DFT-r2SCAN gives YNi6Zn6 (space group Immm) (remark: metallic, and in good metals electrons carry most of the heat) a bulk modulus divided by modulus of rigidity of 2.50, a longitudinal sound velocity of 5.17 km/s, a shear wave velocity of 2.64 km/s, an average sound velocity of 2.96 km/s, a Debye temp. of 374 K and an amorphous limit of the lattice thermal conductivity of 1.0 W/m-K.